{"formula": "zinc dibromide (ZnBr₂)", "sg": "#142", "measured": "refractive index = 1.818 (at 589 nm)", "xc": "hybrid DFT (HSE06)", "optical permittivity ε_opt": 3.35, "real part of the refractive index": 1.83, "birefringence Δn": 0.018, "reflectance R (hν < E_g)": 0.086, "α_el [Å³ per formula unit]": 8.97}
{"formula": "plutonium oxybromide (PuOBr)", "sg": "#129", "xc": "r²SCAN and PBEsol+U", "optical permittivity ε_opt": 4.93, "ionic contribution to the dielectric constant": 20.0, "real part of the refractive index": 2.22, "birefringence Δn": 0.247, "reflectance R (hν < E_g)": 0.144, "α_el [Å³ per formula unit]": 8.93}
{"formula": "CdGaSbTe", "sg": "#160", "xc": "r²SCAN and r²SCAN+rVV10", "optical permittivity ε_opt": 12.2, "ionic contribution to the dielectric constant": 2.31, "real part of the refractive index": 3.49, "birefringence Δn": 0.232, "reflectance R (hν < E_g)": 0.307, "α_el [Å³ per formula unit]": 23.6}
{"formula": "Aurivillius-phase barium bismuth tantalate", "sg": "#139", "xc": "hybrid DFT (HSE06)", "optical permittivity ε_opt": 5.22, "real part of the refractive index": 2.28, "birefringence Δn": 0.098, "reflectance R (hν < E_g)": 0.153, "α_el [Å³ per formula unit]": 26.8}
{"formula": "La₂Ti₃O₉", "sg": "#12", "xc": "hybrid DFT (HSE06)", "optical permittivity ε_opt": 5.23, "real part of the refractive index": 2.29, "birefringence Δn": 0.011, "reflectance R (hν < E_g)": 0.153, "α_el [Å³ per formula unit]": 24.4}
{"formula": "Ba₃SrNb₂O₉", "sg": "#176", "xc": "hybrid DFT (HSE06)", "optical permittivity ε_opt": 3.65, "real part of the refractive index": 1.91, "birefringence Δn": 0.093, "reflectance R (hν < E_g)": 0.098, "α_el [Å³ per formula unit]": 27.7}
{"formula": "Ca₃Fe₃SbSi₂O₁₄", "sg": "#150", "xc": "r²SCAN+U and HSE06", "remark": "has imaginary modes", "optical permittivity ε_opt": 3.38, "real part of the refractive index": 1.84, "birefringence Δn": 0.044, "reflectance R (hν < E_g)": 0.087, "α_el [Å³ per formula unit]": 30.6, "ω_LO,max [cm-1]": 1018}
{"formula": "Hf₂Pt₂GaSb", "sg": "#122", "xc": "hybrid DFT (HSE06)", "optical permittivity ε_opt": 14.5, "real part of the refractive index": 3.81, "birefringence Δn": 0.008, "reflectance R (hν < E_g)": 0.342, "α_el [Å³ per formula unit]": 23.9}
{"formula": "La2FeGeO6", "sg": "P-1", "xc": "r²SCAN+U and HSE06", "optical permittivity ε_opt": 4.46, "ionic contribution to the dielectric constant": 21.9, "real part of the refractive index": 2.11, "birefringence Δn": 0.051, "reflectance R (hν < E_g)": 0.128, "α_el [Å³ per formula unit]": 15.5}
{"formula": "Y₂Cu(SO₄)₂(TeO₃)₂", "sg": "#2", "xc": "hybrid DFT (HSE06)", "optical permittivity ε_opt": 3.29, "real part of the refractive index": 1.82, "birefringence Δn": 0.115, "reflectance R (hν < E_g)": 0.084, "α_el [Å³ per formula unit]": 29.0}
{"formula": "MnTiS₃", "sg": "#148", "xc": "hybrid DFT (HSE06)", "optical permittivity ε_opt": 12.0, "real part of the refractive index": 3.46, "birefringence Δn": 0.069, "reflectance R (hν < E_g)": 0.304, "α_el [Å³ per formula unit]": 17.3}
{"formula": "NbOI2", "sg": "C2", "xc": "r²SCAN and r²SCAN+rVV10", "optical permittivity ε_opt": 6.85, "ionic contribution to the dielectric constant": 6.90, "real part of the refractive index": 2.62, "birefringence Δn": 0.625, "reflectance R (hν < E_g)": 0.200, "α_el [Å³ per formula unit]": 17.1}
{"formula": "delafossite AgInO2", "sg": "R-3m", "xc": "DFT (r2SCAN)", "optical permittivity ε_opt": 5.08, "min ω_opt(Γ) [cm-1]": 81, "max. Gamma-point phonon frequency (incl. LO/TO splitting) [cm-1]": 641, "mean infrared-active phonon frequency [cm-1]": 389}
{"formula": "indium oxybromide (InOBr)", "sg": "#59", "xc": "r²SCAN and r²SCAN+rVV10", "optical permittivity ε_opt": 3.85, "ionic contribution to the dielectric constant": 3.86, "real part of the refractive index": 1.96, "birefringence Δn": 0.206, "reflectance R (hν < E_g)": 0.106, "α_el [Å³ per formula unit]": 7.41}
{"formula": "CuAuSe₂S₂", "sg": "#11", "xc": "hybrid DFT (HSE06)", "optical permittivity ε_opt": 11.7, "real part of the refractive index": 3.43, "birefringence Δn": 1.079, "reflectance R (hν < E_g)": 0.301, "α_el [Å³ per formula unit]": 23.5}
{"formula": "Ca₂ZrWO₆", "sg": "#14", "xc": "r²SCAN+U and HSE06", "optical permittivity ε_opt": 5.06, "ionic contribution to the dielectric constant": 17.4, "real part of the refractive index": 2.25, "birefringence Δn": 0.062, "reflectance R (hν < E_g)": 0.148, "α_el [Å³ per formula unit]": 17.2}